- lutetium orthovanadate [C2/c, #15], selenium atom occupying a vanadium lattice site (Se_V), 1 out of 4: vdW-DF-cx net spin moment of the cell 0.999 μB, largest spin moment on one atom 0.221 μB
- rubidium manganese selenide (Rb₂Mn₃Se₄) [Ibam, #72], neutral manganese vacancy (VMn) (site 2 of 2), 36-site supercell: PBEsol (remark: not the ground state) net spin moment of the cell 53 μB, largest spin moment on one atom 4.236 μB